DFT results

Formula, Space group, Case, Theory, Remark, Surface EA [eV]
BaNdInO₄ (101̄), P2₁/c, "O-terminated, with O and BaInO beneath, from the bulk band edges", r2SCAN meta-GGA, 4f levels left out, 2.1
Be₂Sn₂AsP₃ (111̄), C2, "P-terminated, with BeSn beneath, from the bulk band edges", r2SCAN meta-GGA, -, 4.3
Gd₃CdAlS₇ (101̄0), P6₃, "terminated by a half-occupied layer of Cd, with S beneath, from the bulk band edges", r2SCAN meta-GGA, -, 3.0
La2Ti4O11, C2/c, "(001) surface, ending in 2 O over LaTiO, from the bulk band edges", r2SCAN meta-GGA, -, 2.9